With r²SCAN+rVV10, we obtain for the (10-11) surface of GaSiO3 (P-31m) (remark: about 0.7 eV less on a face of like energy) a surface electron affinity at the semilocal level of 2.50 eV and a surface ionization potential (semilocal DFT) of 7.13 eV.
Calculations on the scheelite-type BaWO4(001) surface (No. 88) with r²SCAN+rVV10 yield a surface electron affinity at the semilocal level of 2.02 eV and a surface ionization potential (semilocal DFT) of 7.33 eV.
With r²SCAN+rVV10, we obtain for the monoclinic As4Se4(010) surface (No. 14) a surface electron affinity at the semilocal level of 4.15 eV and a surface ionization potential (semilocal DFT) of 5.24 eV.